Computed values

crystal  symmetry  functional  calculated energy difference ΔE_g between the smallest direct and fundamental band gaps using the optimally tuned (OT) hybrid [eV]
Ga2TeSe2  I41md, tetragonal  an optimally tuned hybrid (PBE-based, with a spin-orbit correction)  0.10